formula; space group; case; theory; G0W0 electron lifetime at 2 eV [fs]; mean free path for inelastic scattering of 2 eV electrons at the G0W0 level [nm]; G0W0 hole lifetime at 2 eV [fs]; inelastic scattering length of holes at 2 eV in the G0W0 approximation [nm]; mean free path for inelastic scattering of 5 eV electrons at the G0W0 level [nm]
GaCu3Te4; Pmn21; start: r²SCAN; G₀W₀@r²SCAN; 16.2; 4.2; 2.1; 0.2; 0.9
AuSr3; Cmcm; start: r²SCAN; G₀W₀@r²SCAN; 2.57; 0.7; 1.8; 0.6; 0.2